Simulation summary

compound & symmetry & method & result \\
\hline
Ta-Rh-Pt compound Ta$_{5}$Rh$_{29}$Pt$_{6}$ & P-6m2 & DFT-PBEsol & unit cell volume 564.8 Å³; number of formula units Z 1 \\
HfWC2 & R-3m & DFT-r2SCAN & unit cell volume (hexagonal axes, Z = 3) 135.1 Å³ \\
rubidium zinc sulfide (Rb$_{2}$ZnS$_{2}$) & Ibam & DFT-r2SCAN & unit cell volume 577.5 Å³; number of atoms in the cell 20; volume per atom 28.88 Å³ \\
La7Ir5 & C2/m & optB86b-vdW & unit cell volume (24 atoms) 658.8 Å³ \\
magnesium nickel oxide (Mg$_{10}$Ni$_{5}$O$_{16}$) & I4/mmm & r2SCAN+U & cell volume V (62 atoms) 580.3 Å³ \\
B33 HfPt & - & PET-OMAD-S (machine-learned potential) & volume of the unit cell (Z = 4) 146.2 Å³; volume per atom 18.27 Å³ \\
hafnium ditelluride & P-3m1 & r2SCAN+rVV10 & volume of the unit cell (3 atoms) 92.70 Å³ \\
Ti-W compound TiW & Cmmm & MACE-MPA-0 (machine-learned potential) & cell volume 64.29 Å³; number of formula units Z 2 \\
Ta3Nb & Fm-3m & PET-MAD-S 1.6 (machine-learned potential) & unit-cell volume 291.0 Å³; number of atoms in the cell 16; volume per atom 18.18 Å³ \\
calcium aluminum iridium oxide (Ca$_{3}$Al$_{8}$IrO$_{16}$) & Cm & DFT-r2SCAN & volume of the conventional unit cell (Z = 2) 574.6 Å³ \\
lithium lutetium oxide (LiLuO$_{2}$) & C2/m & DFT-r2SCAN & cell volume V 370.2 Å³; number of atoms in the cell 32 \\
Pt-Cu-Ni compound PtCu$_{4}$Ni$_{2}$ & P-1 & DFT-HSE06 & cell volume V 84.13 Å³; number of atoms in the cell 7 \\
GaAlAsSb & Pmm2 & DFT-PBEsol & conventional cell volume 103.2 Å³; number of formula units Z 1; volume per atom 25.79 Å³ \\
K2Ca(CO3)2 & P-3m1 & DFT-r2SCAN & unit cell volume 162.8 Å³; number of atoms in the cell 11 \\
ruthenium silicide (Ru$_{5}$Si$_{3}$) & Pbam & PET-OMat-S (machine-learned potential) & volume of the unit cell (Z = 2) 210.3 Å³ \\
W-Cu compound WCu$_{4}$ & I4/m & DFT-PBEsol & volume of the conventional unit cell 122.6 Å³; number of atoms in the cell 10 \\
Ba-Ir-Cu compound Ba$_{6}$IrCu & R-3 & DFT-r2SCAN & cell volume V (hexagonal axes, Z = 3) 1208 Å³; volume per atom 50.33 Å³ \\
LaSb3F12 & P1 & r2SCAN+D3 & cell volume (16 atoms) 254.2 Å³ \\
brucite-type calcium hydroxide & - & DFT-HSE06 & volume of the unit cell (5 atoms) 55.95 Å³; volume per atom 11.19 Å³ \\
Sc$_{4}$N$_{2}$S$_{3}$ & C2/m & DFT-r2SCAN & conventional cell volume 313.7 Å³; number of atoms in the cell 18 \\
NaAsS$_{2}$ & R-3m & DFT-r2SCAN & volume of the unit cell (hexagonal axes, Z = 3) 239.9 Å³ \\
magnesium zirconium oxide (Mg$_{2}$ZrO$_{4}$) & C2/m & DFT (LDA) & conventional cell volume (14 atoms) 173.9 Å³ \\
zirconium hafnium aluminum carbide (ZrHfAlC) & P-3m1 & MACE-MPA-0 (machine-learned potential) & unit cell volume (8 atoms) 135.2 Å³; volume per atom 16.89 Å³ \\
LiMnP$_{2}$O$_{7}$ & P2$_{1}$ & r2SCAN+U & unit cell volume 258.5 Å³; number of atoms in the cell 22 \\